{"formula": "RhNiMgSb", "sg": "F-43m", "xc": "DFT-r2SCAN", "formation energy [eV per atom]": -0.34}
{"formula": "NbTaAg2O6", "sg": "P4/mmm", "xc": "DFT-r2SCAN", "formation energy [eV per atom]": -2.13}
{"formula": "KBC3F5", "sg": "P21/c", "xc": "DFT-r2SCAN", "formation energy [eV per atom]": -1.85}
{"formula": "Au2PdF8", "sg": "C2/m", "xc": "r2SCAN+rVV10", "formation energy [eV per atom]": -1.15}
{"formula": "Fe2NbZrAsP", "sg": "Pmn21", "xc": "MS0", "remark": "doubtful: it includes the strain energy of another functional's geometry", "formation energy [eV per atom]": -0.73}
{"formula": "BiRh2Mg", "sg": "I4/mmm", "xc": "DFT-r2SCAN", "formation energy [eV per atom]": -0.31}
{"formula": "UPb2S4I", "sg": "C2/m", "xc": "r2SCAN+rVV10", "formation energy [eV per atom]": -1.04}
{"formula": "Ti2Y2Ge2N", "sg": "I4/mmm", "xc": "DFT-r2SCAN", "formation energy [eV per atom]": -1.24}